DFT results

crystal & symmetry & theory & result \\
\hline
K3Th2NpN6 & #12 & r2SCAN meta-GGA & 3p-projected electron count per K site in the occupied bands 6.0; barycentre of the filled part of the K 3p band referenced to the valence band edge E_v -14.24 eV; 6d-projected electron count per Th site in the occupied bands 1.8; barycentre of the filled part of the Th 6d band referenced to the valence band edge E_v -2.31 eV; 5f-projected electron count per Th site in the occupied bands 0.7; barycentre of the filled part of the Th 5f band referenced to the valence band edge E_v -1.33 eV \\
AgTeSeO6 & #163 & r2SCAN meta-GGA & 4d-projected electron count per Ag site in the occupied bands 9.8; Ag 4d-band center vs. E_F (occupied states) -1.92 eV; 5s-projected electron count per Te site in the occupied bands 0.8; Te 5s-band center vs. E_F (occupied states) -11.38 eV; 5p-projected electron count per Te site in the occupied bands 1.3; Te 5p-band center vs. E_F (occupied states) -7.11 eV \\
KTlNpCl6 & #163 & r2SCAN+U & 3p-projected electron count per K site in the occupied bands 6.0; barycentre of the filled part of the K 3p band referenced to the valence band edge E_v -11.64 eV; 6s-projected electron count per Tl site in the occupied bands 2.0; barycentre of the filled part of the Tl 6s band referenced to the valence band edge E_v -2.83 eV; 6p-projected electron count per Tl site in the occupied bands 0.6; 6d-projected electron count per Np site in the occupied bands 2.1 \\
ScPt2Au & I-4m2 & r2SCAN meta-GGA & 3d-projected electron count per Sc site in the occupied bands 1.8; Sc 3d-band center vs. E_F (occupied states) -2.90 eV; 5d-projected electron count per Pt site in the occupied bands 9.1; Pt 5d-band center vs. E_F (occupied states) -2.90 eV; 5d-projected electron count per Au site in the occupied bands 9.6; Au 5d-band center vs. E_F (occupied states) -4.76 eV \\